YbCu2Si2 (from C/T vs T^2 fit between 10 and 14 K) | experimental | Sommerfeld coefficient 131 mJ/(mol K²)